Calculated properties

Compound, Space group, System, Method, Result, expt.
trigonal AlInTe2IBr, #156, -, "r2SCAN+rVV10 with independent particles and HSE06's gap, at 589 nm", refractive-index anisotropy Δn at 589 nm (when below the direct energy gap) 0.103; sub-direct-gap refractive index n(589 nm) 2.59, -
CoP3 skutterudite, -, -, r2SCAN, heat of formation -0.51 eV atom⁻¹, formation enthalpy = -0.5301 eV/atom (298 K)
Ba2PdPtZn6, Fm-3m, -, r2SCAN, imaginary part of the interband dielectric function at 0.5 eV 11; imaginary part of the interband dielectric function at 0.75 eV 30; imaginary part of the interband dielectric function at 1 eV 7.2; imaginary part of the interband dielectric function at 1.25 eV 3.4; imaginary part of the interband dielectric function at 1.5 eV 6.4; imaginary part of the interband dielectric function at 2 eV 13, -
Rb3K5H8, R-3m, at 300 K, r2SCAN, cubic-to-harmonic force ratio in percent at classical thermal displacements 27; percentage contribution of four-phonon processes to the scattering of heat-carrying phonons 14, -
tetragonal IrUSi3, #107, -, r2SCAN, reflectivity for light of wavelength 450 nm 50 %; reflectivity for light of wavelength 550 nm 50 %; reflectivity for light of wavelength 633 nm 50 %; reflectivity for light of wavelength 650 nm 51 %, -
P42/mnm TiO2(100) on P42/ncm AuI(001), -, -, r2SCAN+rVV10 with HSE06 band edges, VBM of TiO2 relative to AuI -2.90 eV; CBM of TiO2 relative to AuI -1.63 eV, -
rhombohedral CeHBr, #166, -, r2SCAN+rVV10, closest Ce–H contact distance 2.36 Å; closest Ce–Br contact distance 3.02 Å, -
orthorhombic NbAg3Se2S2, #35, -, r2SCAN and r2SCAN+rVV10, static relative permittivity 5.6, -